Simulation summary

Crystal & Symmetry & Theory & Result \\
\hline
perovskite CaRhO3 & Pnma & r2SCAN & unit cell volume (20 atoms) 225.2 Å³; volume per atom 11.26 Å³ \\
tetragonal ordered Ta$_{0.5}$Nb$_{0.5}$O$_2$ & I4$_1$/a & HSE06 & unit cell volume 1117 Å³; number of atoms in the cell 96 \\
MnRhCu6 & Fmmm & PBEsol & unit cell volume (Z = 4) 382.7 Å³; volume per atom 11.96 Å³ \\
cubic H$_6$Sc$_2$W & Fm-3m & r2SCAN & unit cell volume 313.9 Å³; number of atoms in the cell 36; volume per atom 8.720 Å³ \\